Simulation summary

When MoPt2GeSi2 (#26) is calculated with r2SCAN, the formation energy is -0.6 eV/atom.
When the (011) surface of GeS2 (Fdd2) is calculated with r2SCAN, the surface energy is 0.2 J/m2.
We ran r2SCAN+DMFT on the frontier bands at 600 K with U = 3.9 eV and J = 0.49 eV on AlVO3 (#148) (u: 3.9, j: 0.49, bands: r2scan, kelvin: 600) and found that its instantaneous local moment along one axis by DMFT on the frontier bands is 1.98 μB.
We ran r2SCAN shifted to the HSE06 gap on AgPbSbS3 (P21/c) and found that its refractive index at 589 nm (at 42° from c) is 3.41, its refractive index at 589 nm (along b) is 3.59 and its refractive index at 589 nm (at 41° from a) is 3.65.
When FrAgGeF6 (#149) is calculated with r2SCAN shifted to the HSE06 gap, the onset of direct absorption at 1 per μm is 7.46 eV, the theoretical onset above band gap is 2.50 eV, the onset of direct absorption at 10 per μm is 8.30 eV, the direct absorption at 589 nm is 0.00 per μm and the efficiency of an ideal solar cell 0.5 μm thick by direct absorption is 0.0 %.
We ran r2SCAN on 6H-perovskite NaBa3Ir2O9 and found that its distance to the next valence band of its spin is 0.16 eV.
We ran PBEsol+D3(BJ) on Cu2POF5 (#44) and found that its theoretical smallest direct gap is 1.099 eV.
When Sc3Pt2CuIn3 (#189) is calculated with r2SCAN, the absorption of a small sphere in water (400 to 700 nm) is 16 μm²/μm³ and the absorption of a small sphere in water (700 to 1350 nm) is 3.7 μm²/μm³.
We ran r2SCAN+rVV10 on C15H13ClO5 (#2) and found that its hole mass (at 19° from [10−1]) is 15 m_e.
We ran r2SCAN on a neutral Mg antisite on the Sn site in Mg2Rh4SnGe (#123) (32-atom supercell, referenced to the pure elements) and found that its formation energy is -0.5 eV.
We ran r2SCAN on Na2Lu2B2TeO10 (#14) and found that its bulk modulus is 115 GPa.
When CsSc8Te10 (#147) is calculated with r2SCAN (remark: the magnetic order is undecided), the net magnetic moment is 0.0 μB/atom.
When SrAuSi3 (I4mm) is calculated with rev-vdW-DF2, the formation energy is -0.4 eV/atom.
We ran r2SCAN+rVV10 with HSE06 band edges on SrSe(100) on top of Zn2SnO4(001) [spinel (100)] and found that its valence offset (film less substrate) is 1.66 eV and its conduction offset (film less substrate) is 1.78 eV.
When a body-centered cubic W(100)/TiW(100) [bcc (100)] junction, lattice match 3 is calculated with r2SCAN+rVV10, the work of separation is 7.77 J/m², the shortest distance across is 2.72 Å and the contact potential is 0.640 eV.
We ran r2SCAN + spin-orbit coupling on hexagonal WSi2 (#180) (remark: The undoped crystal's own electrons and holes change the coefficient by 10 μV/K or more up to 10¹⁹ per cm³ at 300 K, up to 10²⁰ at 600 K and up to 10²⁰ at 900 K, and the second set's often at heavier doping and lower temperature too. Those values, of which some even have their sign reversed, hang on the gap, and on giving electrons and holes the same relaxation time. HSE06 gives these bands a gap of 0.41 eV) and found that its undoped carriers of each sign (300 K) is 3e+18 per cm³, its undoped carriers of each sign (600 K) is 2.4e+19 per cm³ and its undoped carriers of each sign (900 K) is 7.5e+19 per cm³.
When YNi4Si(041) (#65) (non-spin-polarized) is calculated with r2SCAN, the work function is 3.9 eV.
When the (100) surface of ScAgSn (F-43m) is calculated with r2SCAN, the surface energy is 1.2 J/m2.
When a PdCoO2(0001)/YbPd(111) junction is calculated with r2SCAN+rVV10, the work of separation is 4.49 J/m², the shortest distance across is 2.21 Å and the contact potential is 5.33 eV.
When Li on the Sr site in SrAg2SiS4 (#23) (at the chemical potential limit most favorable to the defect) is calculated with r2SCAN with HSE06 band edges, the formation energy with Fermi level at valence band top (charge 0) is 0.20 eV and the formation energy with Fermi level at valence band top (charge -1) is 0.24 eV.
When Pm on the Ca site in Ca2SnO4 (#74) (Wyckoff position 4e at (0, 0.25, 0.61)) is calculated with r2SCAN with HSE06 band edges (remark: 4f levels left out), the transition level above valence band (+1/0) is 3.68 eV and the transition level below conduction band (+1/0) is 0.06 eV.
When SrLu2O4 (Cmcm) is calculated with r2SCAN, the shear modulus is 73.8 GPa, the Young's modulus is 188 GPa, the Poisson ratio is 0.27, the density is 8.45 g/cm³, the hydrostatic bulk modulus is 139 GPa and the universal anisotropy index is 0.50.
When Y2MoO6 (#15) is calculated with r2SCAN (remark: without LO-TO splitting), the highest zone-center phonon frequency is 874 cm-1.
When RbBeI3 (C2/m) is calculated with r2SCAN+rVV10 shifted to the HSE06 gap, the refractive index at 589 nm (at 36° from c) is 1.93, the refractive index at 589 nm (at 39° from a) is 1.97 and the refractive index at 589 nm (along b) is 1.97.